Calculated properties

HSE06 predicts that Zr on Sc's site next to interstitial H in cubic Sc2O3 (Ia-3) has an association energy (Fermi level at the host's own trapped hole's level, energy cost of separating the pair) of -0.21 eV, an association energy (E$_F$ = E$_v$ + E$_g$/2, energy cost of separating the pair) of -0.21 eV, an association energy (n-type limit, E$_F$ = E$_c$, energy cost of separating the pair) of -0.06 eV and an association energy (neutral defects, energy cost of separating the pair) of 3.52 eV.

r²SCAN gives Rb$_3$AsO$_4$ (#62) an electron effective mass m$_n$* (density of states) of 0.45 m0, a conduction-band effective DOS at 300 K of 7.6e+18 per cm³, an energy difference between the first and second conduction bands of 1.01 eV, a valence-band hole effective mass of 18 m0, a hole density-of-states effective mass of 19 m0 and a hole effective density of states (Nv) at 300 K of 2.1e+21 per cm³.